Simulation summary

DFT (r2SCAN) run on Ruddlesden-Popper strontium orthotitanate (0 0 1) (space group I4/mmm, no. 139) finished: E_ad of CO on a metal(loid) cation = -0.29 eV